Within rev-vdW-DF2, trigonal ordered Ga0.625Al0.375Se0.625S0.375 in #156 (at 4.5 GPa) is found to have a hole eff. mass (directional harmonic avg.) of 0.356 m_0.
SeOI2 in Pmmn was studied in AK13, where its hole eff. mass (directional harmonic avg.) equals 0.574 m_0.
Rb4RhO5 in I4 was studied in r²SCAN shifted to the HSE06 gap, where its calculated E_onset − E_g equals 0.03 eV, its direct absorption onset at α = 10 μm⁻¹ equals 2.25 eV, its direct-transition absorption coefficient α(589 nm) equals 0.00 per μm and its limiting efficiency of a 0.5-micrometre-thick solar cell based on the direct absorption spectrum equals 18.4 %.
Within DFT-r2SCAN, Ni2Zn3Ge in Fd-3m is found to have a max. phonon frequency of 305 1/cm, an arithmetic mean of the phonon frequencies of 158 1/cm, a Debye temperature from the mean phonon frequency of 302 K, a width of the widest forbidden frequency range between phonon bands of 41 1/cm, a zero-point energy of 29.3 meV/atom and a specific heat c_v at 298 K of 0.366 J g⁻¹ K⁻¹.
Within r²SCAN+rVV10 with HSE06 band edges, 1L-antimonene/Nb(100) (remark: the sheet didn't stay whole; this method failed a lab check: a barrier's change between two contacts, against spectra) is found to have an electron Schottky barrier of 1.22 eV and a hole Schottky barrier of 0.252 eV.
Within DFT-r2SCAN, LaAlO3 in P-1 is found to have an average La Bader charge of 2.21 e, an average Al Bader charge of 2.54 e and an average O Bader charge of -1.58 e.
Within r²SCAN0, monoclinic Au2AgK2FrP2 in #12 is found to have a calculated smallest direct gap of 2.257 eV and a median energy of optical excitations of 5.129 eV.
A V_Na^0 center (site 2 of 2) in monoclinic Na2BiInSe4 (sodium bismuth indium selenide) in #10 (32-atom cell, from the pure elements) was studied in DFT-PBEsol, where its defect formation enthalpy ΔH_f equals 2.69 eV.
The (N_O–Sr_La) defect complex in A-type lanthana was studied in DFT-HSE06 (remark: the host may rearrange around N_O–Sr_La(+1); the host may rearrange around N_O–Sr_La(0)), where its metastable (1+/0) thermodynamic transition level above the valence band edge equals 2.36 eV and its metastable donor ionization energy (1+/0) equals 2.94 eV.
orthorhombic Mg8Pt2Si (magnesium platinum silicide) in #71 was studied in DFT-r2SCAN, where its bare intraband plasma frequency ħω_p equals 5.01 eV, its lowest principal unscreened plasma frequency equals 4.58 eV, its lowest plasmon frequency equals 13.27 eV, its negative of the ratio of the real to the imaginary part of the permittivity at 633 nm equals 0.27, its solar absorptance α_s (opaque) equals 35 % and its light transmittance τ_v of a 10 nm layer equals 23 %.
The (111) surface plane of cubic Li3Pd intermetallic in #225 (terminated by a half-occupied layer of Li, with Li and Pd beneath) was studied in DFT-r2SCAN, where its perpendicular relaxation of the outermost lithium atoms away from the slab's central plane equals -0.29 Å.
Mg6AgIn5 in Cmmm was studied in DFT-r2SCAN, where its shear elastic modulus equals 18.9 GPa, its E equals 50.5 GPa, its Poisson ratio equals 0.33, its crystal density equals 5.24 g/cc, its bulk modulus equals 50.6 GPa and its universal anisotropy index A^U equals 0.41.